Compound	Space group	Functional	Remark	Result
TiNbB2	Amm2	DFT-r2SCAN	-	reflectance trough wavelength 470 nm; dip reflectivity R_dip 43 %
SrBiO(AsO4)	P-1	DFT-r2SCAN	-	second-order elastic constant C44 29.2 GPa; second-order elastic constant C55 39.9 GPa; second-order elastic constant C66 26.5 GPa; second-order elastic constant C14 -0.2 GPa; second-order elastic constant C15 -0.3 GPa; second-order elastic constant C16 13.3 GPa
Na2PO3	C2/m	r²SCAN+rVV10	-	density ρ 2.71 g/cm3; ΔE vs. competing phases 33 meV/atom; cohesive energy per atom 4.70 eV/atom
B2 TiRe(100) grown on tetragonal CdSiAs2(101)	-	r²SCAN+rVV10	this method failed a lab check: work of separation	work of separation (WoS) 3.09 J/m²